Computed values

We ran r2SCANh on rhombohedral TlLaSe₂ in R3̄m, #166 and found that its E_f is -1.72 eV atom⁻¹.